First-principles data

AcSF in P4/nmm, point defect Fe(Ac) / r²SCAN with HSE06 band edges / transition level above valence band (+1/0) 0.62 eV / transition level below conduction band (+1/0) 2.30 eV / transition level above valence band (0/-1) 1.36 eV / transition level below conduction band (0/-1) 1.56 eV
double perovskite calcium orthotellurate, point defect O(i) / HSE06 (remark: further charges may be stable) / transition level above valence band (+2/0) 0.70 eV / transition level below conduction band (+2/0) 4.75 eV / transition level above valence band (0/-2) 3.64 eV / transition level below conduction band (0/-2) 1.81 eV
AgBi2InS5 in Cmc21, Bi vacancy, site 4a at 0 0.35 0.28 / r²SCAN with HSE06 band edges (remark: further charges may be stable) / transition level above valence band (+1/-1) 0.56 eV / transition level below conduction band (+1/-1) 1.30 eV / transition level above valence band (-1/-3) 0.66 eV / transition level below conduction band (-1/-3) 1.20 eV
fluorite calcium fluoride, O(F)-Y(Ca) complex / HSE06 (remark: the host may rearrange around O_F–Y_Ca(-2)) / transition level above valence band (0/-2) 9.35 eV / transition level below conduction band (0/-2) 0.10 eV
IrSbTe in P213, point defect Va(Te) / HSE06 / transition level above valence band (+2/+1) 0.39 eV / transition level below conduction band (+2/+1) 0.87 eV / transition level above valence band (+1/0) 0.50 eV / transition level below conduction band (+1/0) 0.76 eV
alpha-tin monoxide in P4/nmm, point defect H(i) / HSE06 / transition level above valence band (+1/0) 0.30 eV / transition level below conduction band (+1/0) 0.01 eV
hexagonal lanthana, point defect C(La) / HSE06 (remark: a lower state of C_La(+2) may be missing; C_La can rearrange into a lower defect) / transition level above valence band (+2/+1) 0.66 eV / transition level below conduction band (+2/+1) 4.64 eV
CaAl2Te4 in P4/nbm, point defect Va(Te) / DD-RSH-CAM / transition level above valence band (+2/0) 0.96 eV / transition level below conduction band (+2/0) 1.24 eV
CdS (cadmium sulphide) in P63mc, point defect Ag(Cd), Wyckoff position 2b at (1/3, 2/3, 0.25) / r²SCAN+rVV10 with HSE06 band edges (remark: further charges may be stable) / transition level above valence band (0/-1) 0.97 eV / transition level below conduction band (0/-1) 1.21 eV
alpha-quartz silica, C(O)-P(Si) complex / HSE06 (remark: the host may rearrange around C_O–P_Si(+3); C_O–P_Si(+3) may not be converged) / transition level above valence band (+3/+1) 0.96 eV
MgSiO3 in Pbca, Li on Mg's site, site 8c at 0.14 0.12 0.51 / DD-RSH-CAM (remark: further charges may be stable) / transition level above valence band (0/-1) 2.96 eV / transition level below conduction band (0/-1) 6.25 eV
Au3SnP7 in P21/m, point defect Va(Sn) / HSE06 / transition level above valence band (0/-1) 0.02 eV / transition level below conduction band (0/-1) 0.46 eV / transition level above valence band (-1/-2) 0.07 eV / transition level below conduction band (-1/-2) 0.41 eV